Computed values

* In21 La4 Pd10 (space group C2/m), (201̄) surface, In termination above In and La: r²SCAN surface energy γ 1.01 J/m2
* Hf2Mn3SiH3 (space group R3m): r²SCAN density 9.63 g/cm³, energy above the convex hull of competing phases 68 meV per atom, cohesive energy (E_coh) 4.17 eV/atom, DOS at E_F 0.41 per eV per atom
* IrCoCu2Al6 (space group P3m1): HSE12 electronic density of states near the Fermi level (within about 0.4 eV) 0.186 states/eV per atom
* P2 Sb2 Ti3 Zr1 (space group P3m1): PBEsol + SOC superconducting Tc (mu* = 0.10) 0.00 K, superconducting Tc (mu* = 0.16) 0.00 K